## Sr3FeO4F (I4/mcm)
r2SCAN+U results
net magnetization: 0.00 μ_B/atom